DFT results

Formula & Space group & Theory & Cell volume [Å³] & Number of atoms in the cell & Volume per atom [Å³] \\
\hline
Ba$_{2}$CeBe$_{2}$As$_{4}$ & No. 12 & r²SCAN+rVV10 & 443.3 & 18 & 24.63 \\